Computed values

Calculations on SbN2F5 in Immm with RPA@r2SCAN yield a ΔHf of -1.7 eV per atom.

Calculations on a random mixed crystal of Cu₂ZnSi₀.₉₁₇Ge₀.₀₈₃Te₄ in I-42m with r2SCAN+rVV10 yield a ΔHf of -0.2 eV per atom.

With r2SCAN, we obtain for hexagonal Ag₃Mg in P6₃/mmc a ΔHf of -0.1 eV per atom.

With r2SCAN, we obtain for orthorhombic O₃RhYb in Cmcm a ΔHf of -2.2 eV per atom.

With PBEsol, we obtain for orthorhombic Ag₂Se₂SiTe in Cmc2₁ a ΔHf of -0.2 eV per atom.

Calculations on orthorhombic Al₄CuNiRh₂ in Amm2 with r2SCAN+rVV10 yield a ΔHf of -0.8 eV per atom.

With r2SCAN, we obtain for tetragonal Fe₂Ir₆Zn in P4₂/mnm a ΔHf of -0.1 eV per atom.

Calculations on Rh10NiPt in I4/mmm with r2SCAN+rVV10 yield a ΔHf of 0.0 eV per atom.